DFT-r2SCAN gives L10 PtZn a conventional cell volume of 28.30 Å³, a number of atoms in the cell of 2 and a volume per atom of 14.15 Å³.
DFT-PBE gives In$_{5}$P$_{4}$As [No. 44] a cell volume V of 541.0 Å³ and a number of atoms in the cell of 20.
r²SCAN+U predicts that Ag$_{2}$Cu$_{9}$AuO$_{6}$ (silver copper gold oxide) [No. 164] has a unit cell volume (18 atoms) of 253.4 Å³.
r²SCAN+D3(BJ) predicts that ZrSHCl [No. 160] has a volume of the conventional unit cell (hexagonal axes) of 203.0 Å³ and a number of atoms in the cell of 12.
DFT-PBE predicts that rock-salt RaS has a unit cell volume (Z = 4) of 290.9 Å³.
r²SCAN+rVV10 gives C$_{9}$H$_{7}$FN$_{2}$O [No. 19] a volume of the conventional unit cell (Z = 4) of 733.6 Å³.
DFT-r2SCAN gives TaGeSe2 [P-6m2] a volume of the unit cell (Z = 1) of 88.70 Å³.
r²SCAN+rVV10 predicts that Sc$_{2}$Se$_{3}$ (scandium selenide) [No. 164] has a volume of the unit cell of 122.9 Å³ and a number of atoms in the cell of 5.
DFT-PBEsol predicts that KBa$_{3}$Ir$_{2}$Ta$_{2}$O$_{12}$ [No. 224] has a unit cell volume of 514.0 Å³ and a number of atoms in the cell of 40.
DFT-r2SCAN gives La$_{6}$Nd$_{2}$O$_{10}$NF [No. 10] a unit cell volume of 328.2 Å³ and a number of atoms in the cell of 20.
DFT-PBEsol gives CsK intermetallic [No. 221] a unit cell volume of 176.5 Å³ and a number of formula units Z of 1.
DFT-PBE predicts that InGa2As3 [Cm] has a cell volume V (24 atoms) of 618.3 Å³.